According to r2SCAN+U+rVV10, Bi₂Mn₂NiO₈ [C2/m] has a unit cell volume of 321.9 Å³, a number of atoms in the cell of 26 and a volume per atom of 12.38 Å³.

According to LDA, PdSiZr [Pnma] has a unit cell volume (12 atoms) of 189.5 Å³.

At the PET-OMat-S (machine-learned potential) level, NiRu [P4/mmm] shows a unit cell volume of 24.67 Å³, a number of atoms in the cell of 2 and a volume per atom of 12.33 Å³.

At the PBEsol level, ordered ZnS₀.₈₇₅Se₀.₁₂₅ [P3m1] shows a unit cell volume (16 atoms) of 313.6 Å³ and a volume per atom of 19.60 Å³.

According to CHGNet 0.3.0 (machine-learned potential), BiLaO₆RuSc [R3] has a unit cell volume (hexagonal axes, Z = 3) of 399.1 Å³.

At the PET-OMat-S (machine-learned potential) level, Mo₃NbTaTi [Cmm2] shows a unit cell volume of 199.4 Å³ and a number of formula units Z of 2.

According to r2SCAN, AlN₄Ti₃ [Pm-3m] has a unit cell volume of 74.16 Å³, a number of formula units Z of 1 and a volume per atom of 9.270 Å³.

According to LDA, ordered K₀.₅Na₀.₅Ta₀.₅Nb₀.₅S₃ [P1] has a unit cell volume of 211.3 Å³ and a number of atoms in the cell of 10.